Simulation summary

Formula	Space group	System	Method	Remark	Result
Ag2InGaO4	R-3m	superlattice with 1/1 periodicity	DFT (LDA)	-	hole effective mass mh* harmonically averaged over directions 0.748 mₑ
BiFe2SnO6	P1	-	r2SCAN+U shifted to the HSE06 gap	-	n(589 nm) nearly ⊥ ab 2.36; principal refractive index at 589 nm (37° from a) 2.42; principal refractive index at 589 nm (8° from b) 2.43
Sc4GaC2Sb	P-6m2	-	DFT-r2SCAN	-	lightness (L*) 76; CIELAB a* (+ red, − green) 0.00; CIELAB b* (+ yellow, − blue) 9; CIELAB chroma C* 9
Sm2Pd2In	P4/mbm	-	DFT-r2SCAN	-	lightness (L*) 74; CIELAB a* (+ red, − green) 2; CIELAB b* (+ yellow, − blue) -1; CIELAB chroma C* 2
Si2Ge3C	P3m1	-	DFT-r2SCAN	-	ΔHf 0.40 eV/atom
alpha-SrCN2	Pnma	Mn on Sr's site	r2SCAN with HSE06 band edges	further charges may be stable	zero-phonon energy for electron capture at a centre of charge +1 3.53 eV; lattice relaxation energy for electron capture by the +1 charge state 1.26 eV; mean energy of the phonons coupled to electron capture by a center of charge +1 74 meV; lower limit of the Huang-Rhys parameter for electron capture at q = +1 17.0; classical barrier for nonradiative electron capture in the +1 charge state 1.02 eV; vertical emission energy for radiative electron capture by the +1 state 2.26 eV
In2Au4SbBi	Cccm	-	rMS-RPBEl	doubtful: it includes the strain energy of another functional's geometry	ΔHf -0.10 eV/atom
CsVBr3	P6_3/mmc	-	r2SCAN+U+rVV10	-	Vzz at the Cs nucleus 3.02 ×10²¹ V/m²; EFG asymmetry parameter η at the Cs site 0.00; magnitude of the Cs quadrupole coupling constant 0.251 MHz; Cs NQR frequency ν_NQR (highest line) 0.054 MHz; Vzz at the V nucleus -0.26 ×10²¹ V/m²; EFG asymmetry parameter η at the V site 0.02
Ti3Zn	I4/mmm	-	DFT-r2SCAN	-	magnetic moment 0.00 μB/atom
MgHgCd2Se4	I-42m	F on Se's site	r2SCAN+rVV10 with HSE06 band edges	-	charge-state transition level (+1/-1) referenced to the VBM 1.37 eV; charge-state transition level (+1/-1) under the CBM 0.24 eV
Cu2MnF8	I-42m	-	r2SCAN+U	-	m* of holes parallel to the (001) plane 1.2 mₑ
PdIrO4	P2/m	-	DFT-r2SCAN	-	maximum local magnetic moment 0.43 Bohr magnetons; volume magnetization μ0M 0.00 T; magnitude of the spin polarization at the Fermi level 0.00 %; ferromagnetic stabilization energy relative to the lowest competing magnetic order -33 meV per magnetic atom
ZrPd4Pt3	Immm	-	DFT-r2SCAN	-	imaginary part of the interband dielectric function at 0.5 eV 62; imaginary part of the interband dielectric function at 0.75 eV 55; imaginary part of the interband dielectric function at 1 eV 51; imaginary part of the interband dielectric function at 1.25 eV 46; imaginary part of the interband dielectric function at 1.5 eV 40; imaginary part of the interband dielectric function at 2 eV 33
Ti2MnPt9	P4/mmm	-	DFT-r2SCAN	metallic, and in good metals electrons carry most of the heat	K/G 2.33; compressional wave velocity 4.68 km s⁻¹; transverse sound velocity 2.45 km s⁻¹; average speed of sound 2.74 km s⁻¹; θ_Debye 330 K; minimum lattice thermal conductivity κ_min 0.87 W/m·K
Zn2P2S6	C2/m	-	HSEsol	-	ΔHf -0.53 eV/atom
SrMgPd2Al	I-4m2	-	DFT-r2SCAN	-	reflectivity at 450 nm 52 %; reflectivity at 550 nm 71 %; reflectivity at 633 nm 77 %; reflectivity at 650 nm 78 %
MgAl2SiN4	I-42m	Be dopant on an Al site (Be_Al), at the defect's most favorable μ limit	r2SCAN with HSE06 band edges	further charges may be stable	E_form (EF at midgap) 1.58 eV
Ba2InZrO6	P4/mmm	-	DFT-HSE06	-	calculated Eg (one spin channel) 5.20 eV
BaCaSn	Pnma	electrons	r2SCAN + spin-orbit coupling	The undoped crystal's own electrons and holes change the coefficient by 10 μV/K or more up to 10¹⁸ per cm³ at 600 K and up to 10¹⁹ at 900 K, and the second set's often at heavier doping and lower temperature too. Those values hang on the gap, and on giving electrons and holes the same relaxation time. r2SCAN usually makes a gap too narrow. HSE06 gives these bands a gap of 0.57 eV	S (300 K, doping 1e+18 cm⁻³) -368 μV K⁻¹; S (300 K, doping 1e+19 cm⁻³) -182 μV K⁻¹; S (300 K, doping 1e+20 cm⁻³) -59 μV K⁻¹; S (300 K, doping 1e+21 cm⁻³) -47 μV K⁻¹
La3Ta2N5Se2	I4/mmm	-	DFT-HSE06	-	calculated bandgap energy 0.89 eV
filled skutterudite Co4InSb12	-	-	DFT-r2SCAN	-	ΔHf -0.09 eV/atom
Yb(SeO3)Cl	Pnma	-	DFT-r2SCAN	-	magnetic moment 0.00 μB/atom
YBiO3	Pnma	self-trapped electron	DFT-r2SCAN	-	polaron binding energy 0.85 eV; depth of the level below the bottom of the conduction band 2.56 eV; lattice distortion energy 1.71 eV; hopping barrier 0.56 eV
CaZn4	I4/mmm	-	DFT-r2SCAN	-	unscreened Drude plasma frequency ħω_p 6.25 eV; lowest of the three principal unscreened plasma energies 6.13 eV; lowest plasmon frequency 12.08 eV; plasmonic quality factor −ε1/ε2 at 633 nm 0.74; total solar absorptance of an opaque surface 27 %; VLT (10 nm film) 17 %